manganese(II) metaphosphate (C2/c)
functional: r2SCAN+U
total spin moment: 2.50 μB/formula unit

Th6NiC4 (Cmcm)
functional: r2SCAN meta-GGA
net magnetic moment: 0.00 μB/formula unit

Zr2MnIr2RuAl2 (P-4m2)
functional: r2SCAN meta-GGA
remark: another spin order may be lower
magnetic moment: 3.72 μB per formula unit

Fe7Co5Ni2 (Cmmm)
functional: DFT (PBE)
remark: another spin order may be lower
magnetic moment: 29.60 μB per formula unit

Ti2VSbN (Cmcm)
functional: r2SCAN meta-GGA
magnetic moment: 0.00 μB per formula unit

Cs2GaAlH4 (P21/m)
functional: r2SCAN meta-GGA
net moment: 0.00 μB per formula unit

Ca2Mg2Cd7 (Ibam)
functional: DFT (PBEsol)
net moment per formula unit: 0.00 μB

Mn3Al (P63/mmc)
functional: DFT-LDA
remark: not the ground state
total spin moment: 0.85 μB/formula unit

Ta6Ni8Os8Be7 (Fm-3m)
functional: r2SCAN meta-GGA
total magnetic moment: 0.00 μB per formula unit

Ba2Rh3CuP4 (C222)
functional: r2SCAN meta-GGA
magnetic moment: 0.00 μB/formula unit

K3NiNp2O9 (P-3m1)
functional: r2SCAN+U
total magnetic moment: 0.00 μB per formula unit

Ba3Ni2 (P-6m2)
functional: r2SCAN meta-GGA
total magnetic moment per formula unit: 1.34 μB

Sr2Pb3O8 (C2/m)
functional: r2SCAN meta-GGA
net moment: 0.00 μB/formula unit

Rb2MnBr4 (I4/mmm)
functional: MGGAC
remark: not the ground state
net magnetic moment: 5.00 μB per formula unit

HfVO4 (Cmmm)
functional: WC
remark: other calculations of this phase find no net moment
magnetic moment per formula unit: 1.00 μB

Sr3Ti2RuO9 (P4/mmm)
functional: r2SCAN meta-GGA
remark: another spin order may be lower
net magnetic moment per formula unit: 2.01 μB